Calculations on tetragonal CoCuSn<sub>4</sub> in P4/mmm with PBEsol+DMFT yield an electronic heat capacity coefficient γ of 7.356 mJ/(mol K²).
As measured, BiAsO4 (phase not stated) has a heat capacity of 121.12 J/(mol K) (298.15 K) and a standard entropy of 168.07 J/(mol K) (298.15 K). With DFT-PBEsol, we obtain for tetragonal bismuth arsenate (BiAsO4) in I4<sub>1</sub>/a a lowest optical phonon at the zone centre (negative if imaginary) of 81.41 cm⁻¹, a mean linear thermal expansion coefficient at 300 K of 9.055 10⁻⁶/K, a mean Grüneisen parameter at 300 K of 1.491, a heat capacity at constant pressure at 300 K of 116.64 J/(mol K) and an entropy at 298.15 K of 132.24 J/(mol K).
Calculations on Ca4AuSn3 in P4/mmm with DFT-r2SCAN yield an energy above hull of 51 meV/atom, a cohesive energy of 3.42 eV/atom, a states at Fermi level of 0.38 per eV per atom, an unenhanced Sommerfeld coefficient of 7.12 mJ/(mol K²), a density of 5.52 g/cm³ and a formation energy with spin-orbit coupling of -0.728 eV/atom.
Calculations on orthorhombic Sc<sub>5</sub>Rh<sub>6</sub>Sn in Immm with DFT-r2SCAN yield an energy above hull of 10 meV/atom, a cohesive energy of 5.69 eV/atom, a states at Fermi level of 0.43 per eV per atom, an unenhanced Sommerfeld coefficient of 12.2 mJ/(mol K²), a density of 8.07 g/cm³ and a formation energy with spin-orbit coupling of -1.017 eV/atom.
Calculations on tetragonal praseodymium oxytelluride (Pr2O2Te) in I4/mmm with DFT-r2SCAN yield an isochoric heat capacity (50 K) of 36.5 J/(mol K), an isochoric heat capacity (100 K) of 65.5 J/(mol K), an isochoric heat capacity (200 K) of 96.0 J/(mol K), an isochoric heat capacity (298 K) of 109.0 J/(mol K), an isochoric heat capacity (600 K) of 120.5 J/(mol K) and an isochoric heat capacity (1000 K) of 123.0 J/(mol K).
Calculations on orthorhombic RuAg<sub>6</sub>Pd<sub>2</sub> in Immm with PBEsol+DMFT yield an electronic heat capacity coefficient γ of 45.432 mJ/(mol K²).
With PBEsol+DMFT, we obtain for cubic FeIr<sub>3</sub> in Pm-3m (+1.6% strain along the [001] axis, no transverse cell relaxation) an electronic heat capacity coefficient γ of 15.676 mJ/(mol K²).
Calculations on the orthorhombic TaRh<sub>2</sub> (0 0 1) surface in Cmcm (5.8 Å thick layer) with PBEsol+DMFT yield an electronic heat capacity coefficient γ of 7.251 mJ/(mol K²).
Calculations on orthorhombic TaPt in Pmma with PET-OMAD-S (machine-learned potential) yield a lowest optical phonon at the zone centre (negative if imaginary) of 72.04 cm⁻¹, a mean linear thermal expansion coefficient at 300 K of 7.582 10⁻⁶/K, a mean Grüneisen parameter at 300 K of 2.290, a heat capacity at constant pressure at 300 K of 48.94 J/(mol K) and an entropy at 298.15 K of 75.88 J/(mol K).
Calculations on Cu2Zn5Ga12 in C2/m with DFT-r2SCAN yield an energy above hull of 115 meV/atom, a cohesive energy of 2.51 eV/atom, a states at Fermi level of 0.27 per eV per atom, an unenhanced Sommerfeld coefficient of 12.2 mJ/(mol K²) and a density of 6.57 g/cm³.
With r2SCAN+rVV10, we obtain for monoclinic Sr<sub>6</sub>TeSe<sub>3</sub>S<sub>2</sub> in C2/m a vibrational entropy (50 K) of 58 J/(mol K), a vibrational entropy (100 K) of 179 J/(mol K), a vibrational entropy (200 K) of 356 J/(mol K), a vibrational entropy (298 K) of 469 J/(mol K), a vibrational entropy (600 K) of 674 J/(mol K) and a vibrational entropy (1000 K) of 827 J/(mol K).
With r2SCAN+rVV10, we obtain for rhombohedral ordered Mg<sub>0.2</sub>Cd<sub>0.8</sub>Te in R3m a vibrational entropy (50 K) of 20.6 J/(mol K), a vibrational entropy (100 K) of 43.0 J/(mol K), a vibrational entropy (200 K) of 73.2 J/(mol K), a vibrational entropy (298 K) of 92.2 J/(mol K), a vibrational entropy (600 K) of 126.4 J/(mol K) and a vibrational entropy (1000 K) of 151.8 J/(mol K).